First-principles data

* CsYCo2Br8 in C2/m: r2SCAN+U+rVV10 shifted to the HSE06 gap refractive index at long wavelengths 1.80, electronic permittivity 3.24, refractive index at 589 nm 1.84, birefringence at long wavelengths 0.040, birefringence at 589 nm 0.046, Abbe number 26